Calculated properties

Calculations on Nb2AuC in No. 166 with PBEsol+DMFT yield a Sommerfeld constant of 5.492 mJ/(mol K²). Calculations on the YNi4Sb2 (001) surface in No. 136 (10.0 Å slab) with PBEsol+DMFT yield a Sommerfeld constant of 30.079 mJ/(mol K²). Calculations on GaVSe4 in No. 18 with PBEsol+DMFT yield a Sommerfeld constant of 13.296 mJ/(mol K²). With PBEsol+DMFT, we obtain for CaCu2C2 in No. 70 a Sommerfeld constant of 5.645 mJ/(mol K²). With PBEsol+DMFT, we obtain for TiFeBC in P4/nmm (remark: not the ground state) a Sommerfeld constant of 12.304 mJ/(mol K²). With PBEsol+DMFT, we obtain for CoNi2Cd in P4/mmm a Sommerfeld constant of 83.92 mJ/(mol K²). Experimentally, Co2B (I4/mcm) has a Sommerfeld coefficient of 13.401 mJ/(mol K²). Calculations on Co2B in No. 140 with PBEsol+DMFT yield a Sommerfeld constant of 31.38 mJ/(mol K²). Calculations on Ni2Se3 in No. 148 (same cell size and shape as V2Se3) with PBEsol+DMFT yield a Sommerfeld constant of 9.840 mJ/(mol K²). Calculations on La4CuO7 in No. 12 with PBEsol+DMFT yield a Sommerfeld constant of 2.51 mJ/(mol K²). Calculations on Co4Ga3Ge in No. 123 with PBEsol+DMFT yield a Sommerfeld constant of 32.336 mJ/(mol K²). Calculations on ordered TiSi0.5Ge0.5 in No. 47 with PBEsol+DMFT yield a Sommerfeld constant of 3.222 mJ/(mol K²). With PBEsol+DMFT, we obtain for WNi3 in No. 194 a Sommerfeld constant of 9.796 mJ/(mol K²). Calculations on ordered Ti2Ga0.5Al0.5N in No. 187 with PBEsol+DMFT yield a Sommerfeld constant of 4.964 mJ/(mol K²). With PBEsol+DMFT, we obtain for La3PdNi2 in P4/mmm a Sommerfeld constant of 15.024 mJ/(mol K²). Calculations on Hf2CrSi2 in No. 127 with PBEsol+DMFT yield a Sommerfeld constant of 7.430 mJ/(mol K²). With PBEsol+DMFT, we obtain for Cu2PtNi in No. 47 a Sommerfeld constant of 14.380 mJ/(mol K²). Calculations on Co3CuMg2 in P3m1 (at 4.5 GPa) with PBEsol+DMFT yield a Sommerfeld constant of 56.634 mJ/(mol K²). With PBEsol+DMFT, we obtain for Zr6FeSe2 in No. 189 a Sommerfeld constant of 20.934 mJ/(mol K²). With PBEsol+DMFT, we obtain for LiFePb2O6 in R3 a Sommerfeld constant of 65.94 mJ/(mol K²). Calculations on Ca2Rh3As in No. 166 (-0.5% biaxial strain parallel to (0001)) with PBEsol+DMFT yield a Sommerfeld constant of 7.962 mJ/(mol K²). With PBEsol+DMFT, we obtain for IrCoCuAl in F-43m a Sommerfeld constant of 18.608 mJ/(mol K²). With PBEsol+DMFT, we obtain for Mo3S4Se2 in No. 156 (same cell size and shape as Zr3S4Se2) a Sommerfeld constant of 48.006 mJ/(mol K²). With PBEsol+DMFT, we obtain for Fe2InS2 in No. 139 a Sommerfeld constant of 4.355 mJ/(mol K²). With PBEsol+DMFT, we obtain for the YRhBi2 (100) surface in No. 129 (4.5 Å slab) a Sommerfeld constant of 2.032 mJ/(mol K²). Calculations on Ru2NiAl3 in No. 123 (same cell size and shape as Ru2RhAl3) with PBEsol+DMFT yield a Sommerfeld constant of 7.470 mJ/(mol K²). Calculations on the TiAl2 (001) surface in No. 59 (8.4 Å slab) with PBEsol+DMFT yield a Sommerfeld constant of 8.118 mJ/(mol K²). Calculations on Co3Pt2Al3 in No. 166 (same cell size and shape as Co3Pt2Ni3) with PBEsol+DMFT yield a Sommerfeld constant of 142.40 mJ/(mol K²). With PBEsol+DMFT, we obtain for TaMo2B2 in No. 127 (+1.6% biaxial strain parallel to (001)) a Sommerfeld constant of 7.170 mJ/(mol K²). With PBEsol+DMFT, we obtain for Ni3Al2AgCu9 in No. 8 a Sommerfeld constant of 20.18 mJ/(mol K²). With PBEsol+DMFT, we obtain for ordered Ta0.5Nb0.5C in No. 187 a Sommerfeld constant of 2.358 mJ/(mol K²). With PBEsol+DMFT, we obtain for Fe2AgGa3 in No. 123 a Sommerfeld constant of 21.870 mJ/(mol K²). Calculations on Ta5NbC6 in No. 189 with PBEsol+DMFT yield a Sommerfeld constant of 22.84 mJ/(mol K²).